Computed values

| Compound | Space group | System | Functional | Remark | Result |
|---|---|---|---|---|---|
| BiCuO2 | P63/mmc, hexagonal | - | r2SCAN shifted to the HSE06 gap | - | n∞ 2.36; ε_inf 5.57; optical constant n at 589 nm 2.52; long-wavelength refractive-index anisotropy 0.169; Δn(589 nm) 0.233; direct absorption edge (α = 1 μm⁻¹) 2.69 eV |
| Ga2TiZr2(100) | P4/mbm, tetragonal | 10.5 Å thin film | PBEsol+DMFT | - | largest local d moment surviving at long times in the paramagnet 0.764 μ_B; largest instantaneous d-electron local moment 1.765 μ_B; quasiparticle mass enhancement factor m*/mb 1.330 |
| BaCoPZn | P4/nmm, tetragonal | - | r2SCAN+rVV10 | - | closest Co–P contact distance 2.20 Å; first-neighbor distance r(Zn–Zn) 2.67 Å; closest Ba–P contact distance 3.21 Å |
| CuZnPtO4 | Imma | - | r2SCAN meta-GGA | without LO-TO splitting | highest phonon wavenumber at q = 0 (without LO–TO splitting) 642 1/cm |
| PdRhSb2Sr | P4/nmm, tetragonal | - | r2SCAN meta-GGA | - | average Bader volume of Sr 19.2 Å³; average Bader volume of Rh 21.9 Å³; average Bader volume of Pd 22.8 Å³; average Bader volume of Sb 25.1 Å³ |
| Pt2SnSr5 | I4/mcm, tetragonal | - | r2SCAN meta-GGA | - | real part of the dielectric function at 633 nm 1.3; imaginary part of the relative permittivity at 633 nm 15 |
| In2Ga2AsSb3 | Pmm2 | - | DFT (PBEsol) | - | minimum optical phonon frequency ω_min at the Γ point (imaginary modes negative) 37.74 1/cm |
| BBa3O12P3 | Ibca, orthorhombic | - | PBE0 | - | magnetic moment per atom 0.00 μB/atom |
| Cd2K11Sb5 | P-1, triclinic | - | r2SCAN+rVV10 | - | electron occupation of the 3p subshell per potassium atom 6.0; band center ε_3p − E_VBM of occupied K states -14.62 eV; electron occupation of the 4d subshell per cadmium atom 10; band center ε_4d − E_VBM of occupied Cd states -8.42 eV; electron occupation of the 5s subshell per antimony atom 1.8; band center ε_5s − E_VBM of occupied Sb states -7.66 eV |
| BiF3N2 | P21/m, monoclinic | - | r2SCAN shifted to the HSE06 gap+SOC | - | n∞ 1.61; ε_inf 2.58; optical constant n at 589 nm 1.63; long-wavelength refractive-index anisotropy 0.147; Δn(589 nm) 0.158; Abbe number 38 |
| HfNi5Pt6 | Cmmm, orthorhombic | - | r2SCAN meta-GGA | - | density of states at the Fermi energy including spin-orbit interaction 0.88 per eV per atom; binding energy per atom relative to free atoms (SOC included) 5.36 eV atom⁻¹ |
| Ag2Cs3F9Zn | P4/mmm, tetragonal | - | r2SCAN meta-GGA | - | L* (CIELAB colour) 29; colour parameter a* 37; CIE 1976 b* coordinate 39; C* 54 |
| BCCo2La | Cmcm, orthorhombic | - | r2SCAN+SOC | - | m_orb(Co) for M ∥ b 0.041 μ_B; orbital moment of Co for a-axis magnetisation 0.036 μ_B |
| Au2Br6Ra | Immm, orthorhombic | - | PET-MAD-S 1.6 (machine-learned potential) | - | minimum optical phonon frequency ω_min at the Γ point (imaginary modes negative) 23.39 1/cm |
| NaTlGa2Cl8 | R-3 | - | r2SCAN+rVV10 | - | principal component of the electric field gradient at the sodium site -0.098 ×10²¹ V/m²; quadrupole asymmetry parameter for sodium 0.00; size of the Na NMR quadrupolar coupling CQ 0.248 MHz; highest-frequency Na NQR line 0.124 MHz; principal component of the electric field gradient at the thallium site -2.26 ×10²¹ V/m²; quadrupole asymmetry parameter for thallium 0.00 |
| Sr3WO6 | R-3 | O vacancy, site 18f at 0.03 0.18 0.41, in the growth that favours it most | r2SCAN with HSE06 band edges | further charges may be stable | defect formation energy of the +2 charge state for EF at the valence band edge -5.09 eV; defect formation energy of the +1 charge state for EF at the valence band edge -1.75 eV; defect formation energy of the 0 charge state for EF at the valence band edge 2.32 eV |
| AlGa3P4 | I-42m, tetragonal | - | r2SCAN+SOC | - | S (undoped, τ ∝ 1/DOS, 900 K) -141 μV/K |
| Ag2F7InMg | Imma, orthorhombic | n-type carriers | r2SCAN+SOC | - | max. power factor/τ (T = 300 K) 3.0 ×10¹⁰ W/(m K² s); max. power factor/τ (T = 600 K) 8.4 ×10¹⁰ W/(m K² s); max. power factor/τ (T = 900 K) 15 ×10¹⁰ W/(m K² s) |
| HgCdPBr | Pmma | - | r2SCAN+rVV10 | - | electron occupation of the 4p subshell per bromine atom 5.7; band center ε_4p − E_VBM of occupied Br states -2.31 eV |
| SnSe2 | R-3m | - | HSE06 hybrid DFT | - | calculated Eg (monolayer) 1.47 eV |
| AgIn2La3 | P4/mmm, tetragonal | - | r2SCAN meta-GGA | - | plasma energy 3.40 eV; Fermi velocity vF (rms) 4.35 ×10⁵ m/s; ρλ 21.9 ×10⁻¹⁶ Ω m²; ħω_p,min 3.35 eV; ħω_p (max) 3.49 eV; ρλ product along the best axis 21.8 ×10⁻¹⁶ Ω m² |
| LuMg (100) on a ZrAl3 (001) substrate | - | - | r2SCAN+rVV10 | - | work of separation 2.72 J/m^2; shortest nearest-neighbor distance across the interface 2.86 Å; Φ(LuMg) − Φ(ZrAl3) -1.01 eV |
| Ca6AgGa5 | Cmmm | - | r2SCAN meta-GGA | - | real part of the dielectric function at 633 nm -8.8; imaginary part of the relative permittivity at 633 nm 11 |
| CrMoV2 | Fm-3m, cubic | uniaxial [110] strain of +0.75% | HISS | - | minimum optical phonon frequency ω_min at the Γ point (imaginary modes negative) 237.9 1/cm |
| alpha-SnO | P4/nmm | In on Sn's site next to Na on Sn's site | HSE06 hybrid DFT | - | (2-/0) thermodynamic transition level above the valence band edge 0.10 eV; (2-/0) thermodynamic transition level below the conduction band edge 0.51 eV |
| Ga4Se3S | C2/m | neutral Se vacancy (site 2 of 3), 32-atom cell | r2SCAN0 | - | calculated width of the largest electronic gap close to EF 1.710 eV; calculated energy separation between the highest filled and lowest empty states 1.710 eV |
| Bi15Cl15O16Te2 | P4mm, tetragonal | - | HSE06+D3 | - | calculated Eg (with SOC) 1.43 eV; density 7.98 g cm⁻³; ΔE vs. competing phases 43 meV/atom |
| SrNiO3 | P63mc | electrons | HSE06+SOC | - | max. power factor/τ (T = 300 K) 26 ×10¹⁰ W/(m K² s); max. power factor/τ (T = 600 K) 43 ×10¹⁰ W/(m K² s); max. power factor/τ (T = 900 K) 46 ×10¹⁰ W/(m K² s) |
| HfRuZn11 | C2/m, monoclinic | - | r2SCAN meta-GGA | - | plasma energy 3.84 eV; Fermi velocity vF (rms) 4.77 ×10⁵ m/s; ρλ 17.0 ×10⁻¹⁶ Ω m²; ħω_p,min 3.50 eV; ħω_p (max) 4.31 eV; ρλ product along the best axis 13.6 ×10⁻¹⁶ Ω m² |
| AlNiS2 | I212121, orthorhombic | - | r2SCAN meta-GGA | - | magnetic moment per atom 0.25 μB/atom |
| smithsonite (ZnCO3) | R-3c | (10-17) surface, ending in half a plane of ZnO2 over CO and ZnO2, from the bulk band edges | r2SCAN meta-GGA | - | surface ionization potential 7.30 eV |
| B4C16CoN16Zn | P-3m1, trigonal | - | r2SCAN+rVV10 | - | density 1.73 g cm⁻³; ΔE vs. competing phases 559 meV/atom; atomization energy per atom 5.87 eV atom⁻¹ |